Computed values

Pr2Fe2Si2C in C2/m / DFT-r2SCAN / unit cell volume (Z = 2) 246.3 Å³ / volume per atom 17.59 Å³
CaHfP in P4/nmm, tetragonal / DFT-PBEsol / unit cell volume (6 atoms) 126.2 Å³
ThCu$_2$ in P6/mmm, hexagonal / r2SCAN+rVV10 / unit cell volume (3 atoms) 56.73 Å³ / volume per atom 18.91 Å³
LiMgIrH$_6$ in F$\bar{4}$3m, cubic / DFT-r2SCAN / unit cell volume 287.3 Å³ / number of formula units Z 4 / volume per atom 7.980 Å³
LaCuAuGa2 in I-4m2 / DFT-r2SCAN / unit cell volume 197.3 Å³ / number of formula units Z 2
Ta$_2$WTe$_4$S$_2$ in Cm, monoclinic / r2SCAN+D3(BJ) / unit cell volume 435.9 Å³ / number of atoms in the cell 18
Na$_6$Al$_2$As$_3$P in Cm, monoclinic / DFT (LDA) / unit cell volume 537.5 Å³ / number of atoms in the cell 24 / volume per atom 22.40 Å³
Na$_2$Ti$_6$O$_{13}$ in C2/m, monoclinic / DFT-HSE06 / unit cell volume 509.0 Å³ / number of formula units Z 2